Calculated properties

DFT (LDA) gives Al₃Ga₂P₄As (No. 160) a calculated energy band gap of 1.1 eV.
DFT (r2SCAN) gives Pt₂Ni₃Th (No. 65) a calculated energy band gap of 0.0 eV.